Computed values

Compound, Space group, System, Theory, Remark, Result
NaBi₃O₄Br₂, Amm2, -, r²SCAN, -, energy above the hull (EAH) 0.0 meV/atom; cohesive energy (E_coh) 3.62 eV per atom; mass density 7.38 g cm⁻³; formation energy E_f calculated with spin–orbit coupling (SOC) -1.296 eV per atom
HfZrO₄, Pc, "Mg incorporated on the Hf sublattice complexed with H in an interstitial position, long-range-ordered alloy", r²SCAN, -, E_b for Mg_Hf²⁻ + Hᵢ⁺ -> (Mg_Hf–Hᵢ)⁻ (isolated defects minus complex) 0.79 eV; E_b for Mg_Hf²⁻ + Hᵢ⁻ -> (Mg_Hf–Hᵢ)³⁻ (isolated defects minus complex) -0.05 eV
RbK₄CuO₂S, P4/mmm, -, vdW-DF-cx, -, V/N 27.1 A^3/atom
Ti₅RhPt₂, P4̄m2, -, r²SCAN, -, electric field gradient V_zz at Rh 17.1 ×10²¹ V/m²; η of the EFG at Rh 0.00
IrGe, Pnma, -, MVS, -, DOS within ~0.4 eV of E_F 0.456 states/eV per atom
Ca₃MgO₄, Pmmm, -, r²SCAN, has imaginary modes, most negative vibrational frequency of the lattice -104 cm-1; phonon cutoff frequency 614 cm-1; frequency of the uppermost LO branch as q → 0 614 cm-1
vacancy-ordered double perovskite Cs2TeBr6, Fm-3m, -, r²SCAN, -, cohesive energy E_coh 2.53 eV per atom
ZnTiSiO5, Cc, -, r²SCAN, -, average partial charge on zinc by Bader partitioning 1.38 e; average partial charge on titanium by Bader partitioning 2.39 e; average partial charge on silicon by Bader partitioning 3.33 e; average partial charge on oxygen by Bader partitioning -1.42 e
Hg₂Zn₄SSe₅, Cm, -, PET-MAD-S 1.6 (machine-learned potential), without LO-TO splitting, highest Γ-point phonon frequency 294 cm-1
Zr₅Sn₃, P6₃/mcm, "neutral Zr-site vacancy, Wyckoff position 4d (1/3, 2/3, 0), Zr-rich conditions", r²SCAN, -, ΔE_f 2.24 eV
low quartz (SiO₂), -, -, r²SCAN, signs depend on the cell's orientation, linear EO (Pockels) coefficient r11 -0.28 pm/V; linear EO (Pockels) coefficient r41 -0.07 pm/V
Sc₆MoO₁₂, R3̄, -, r²SCAN, -, elastic constant C15 15.9 GPa
V₃InSb₅, P6/mmm, -, r²SCAN+rVV10, -, electric field gradient V_zz at V -6.20 ×10²¹ V/m²; η of the EFG at V 0.72; abs(C_Q) for V 7.79 MHz; highest V NQR frequency 1.58 MHz; electric field gradient V_zz at In -3.57 ×10²¹ V/m²; η of the EFG at In 0.53
NaTlWF₆, P3̄1c, -, r²SCAN+U, -, average partial charge on sodium by Bader partitioning 0.91 e; average partial charge on thallium by Bader partitioning 0.93 e; average partial charge on tungsten by Bader partitioning 2.73 e; average partial charge on fluorine by Bader partitioning -0.76 e
SrSnF₆, P312, "+1.8% shear, axes [112̄0] and [11̄00]", HSE06+BSE, -, binding energy E_bind of the lowest momentum-direct exciton 2.877 eV; E_X (lowest bright state) 5.577 eV; n(589 nm) with excitonic effects 1.483
Ti₂GeSi₃, C222₁, "neutral Si-site vacancy, 4b site (0, 0.09, 0.25), under Si-rich conditions", r²SCAN, -, ΔE_f 2.14 eV
BiO₂, P4₂/mnm, Imma input geometry, r²SCAN, -, heat of formation -1.04 eV per atom
trigonal CaMg₂N₂(0001) covered by trigonal CaMg₂Sb₂(0001), -, -, r²SCAN+rVV10, -, interfacial work of separation 0.91 J m⁻²; shortest interatomic distance across the interface 2.13 Å; interface dipole 1.06 eV
rhombohedral Ba₂BiSbO₆, -, "Sb-on-Bi antisite defect, Δμ at the growth limit of lowest defect ΔH_f", r²SCAN with HSE06 band edges, -, formation energy with the Fermi level at midgap 0.41 eV
LiPb₂PdO₆, P2₁/c, -, r²SCAN, -, Pb-6s N(E_F) per eV per Pb atom 0.37; Pb-6p N(E_F) per eV per Pb atom 0.040; Pd-4d N(E_F) per eV per Pd atom 0.28; O-2p N(E_F) per eV per O atom 0.26
Mg₃B₄H₂, P3̄m1, spin-orbit: if heavy, r²SCAN, -, "r2SCAN logarithmically averaged phonon energy ħω_log, with the spin-orbit coupling correction if any 53.3 meV; r2SCAN London penetration depth λ_L in the clean limit, including any SOC correction 74 nm; r2SCAN superconducting coherence length in the clean limit, including any spin-orbit correction 23 nm; superconducting gap variation across the Fermi surface (r2SCAN, SOC-corrected where applicable) 159 %; r2SCAN λ⟨ω²⟩ with spin-orbit correction where applied 2898 meV²"
MgAg₃, P6₃/mmc, -, r²SCAN, -, ρ × λ (worst axis) 11.8 ×10⁻¹⁶ Ω m²
Cs3NaPu2Cl9, P-3m1, -, r²SCAN+U, -, electric field gradient V_zz at Na -0.07 ×10²¹ V/m²; η of the EFG at Na 0.69; abs(C_Q) for Na 0.179 MHz; highest Na NQR frequency 0.096 MHz
MgZn₄Ga₄, I4/mmm, -, r²SCAN, -, unscreened intraband plasma energy 9.63 eV; energy of the lowest plasmon mode 13.21 eV; negative of the ratio of the real to the imaginary part of the permittivity at 633 nm 1.2; solar absorptance of an opaque sample 12 %; daylight transmission at 10 nm thickness 9 %; hyperbolic spectral bandwidth Δ(ħω) 0.00 eV
Rh₂CdIn₃, Fmmm, -, r²SCAN, without LO-TO splitting, highest Γ-point phonon frequency 233 cm-1
CuSeO₄, P1̄, -, r²SCAN, -, elastic constant C45 6.9 GPa; elastic constant C46 -10.6 GPa; elastic constant C56 -12.2 GPa
η-AuSn4, Ccce, "+3% uniaxial strain along [010], other dimensions held", WC, -, DOS within ~0.2 eV of E_F 0.466 states/eV per atom
BaPtBi₃, Pmn2₁, -, r²SCAN+rVV10, -, Ba-5d N(E_F) per eV per Ba atom 0.24; Pt-5d N(E_F) per eV per Pt atom 0.27; Bi-6s N(E_F) per eV per Bi atom 0.045; Bi-6p N(E_F) per eV per Bi atom 0.48
Ni₆AlB₂, Immm, -, r²SCAN, -, theoretical electronic band gap 0.00 eV
LiAgNpCl₆, P3̄1c, -, r²SCAN+rVV10, -, heat of formation -1.85 eV per atom
rock-salt HfN, -, "+3.6% shear, axes [001] and [110]", GGA-PBEsol, -, frequency of the lowest Γ-point optical mode (negative values denote imaginary frequencies) 509.1 cm-1
Rb₂MnFeSe₄, Fddd, -, r²SCAN+rVV10, -, heat of formation -0.98 eV per atom